At the r²SCAN with HSE06 band edges level, an Al-for-Ti substitution (Al_Ti) in normal spinel magnesium orthotitanate (Fd-3m, No. 227) (remark: further charges may be stable) shows a full width at half maximum of the emission band at 300 K for electron capture at charge 0 of 0.74 eV.

At the r²SCAN+rVV10 with HSE06 band edges level, Sb on Te's site in Na14Mg2Te9 (P-3) (site 6g at 0.05 0.69 0.66) shows a PL band width W(300 K) for hole capture by the -1 state of 0.37 eV.

According to r²SCAN with HSE06 band edges, the vanadium self-interstitial in zircon-type scandium vanadate (I41/amd, No. 141) (remark: further charges may be stable) has a PL band width W(300 K) for hole capture by the +2 state of 0.53 eV.

According to r²SCAN with HSE06 band edges, an Y-for-Ba substitution (Y_Ba) in BaF10Ti2 (C2/c, No. 15) (remark: further charges may be stable) has a PL band width W(300 K) for hole capture by the 0 state of 0.75 eV.